Crystal; Space group; Case; Method; Calculated bandgap energy [eV]; experiment
Ag₂In; Cmcm, orthorhombic; (001) in-plane biaxial strain of +1.5%; HSE; 0.00; -
SiSe₂; P2₁/c, monoclinic; -; r2SCAN+D3(BJ); 2.68; SiSe2 (phase not stated): band gap = 2.4 eV
Pb₂(PO₄)I; P2₁/c, monoclinic; -; an optimally tuned hybrid with spin-orbit coupling; 4.15; -
Rb2MoOCl5; I4mm; -; LAK; 1.75; -
ScZrP; P4/nmm, tetragonal; fixed ScTiP cell; rVV10; 0.00; -
chalcopyrite MgGeP₂; -; at a pressure of 1.5 GPa; DD-RSH-CAM; 2.06; MgGeP2 (sphalerite, F-43m) at ambient pressure: band gap = 2.0 eV
Rh₄Ni₃; Cm, monoclinic; at a pressure of 5 GPa; GGA-PBEsol; 0.00; -
Ag₅F₈; C2/m, monoclinic; -; HSE; 0.00; -